DFT results

Task: estimate the r²SCAN+rVV10 result for AgAsSe$_3$ [P2$_1$].
Answer: magnetic moment per formula unit 0.00 μB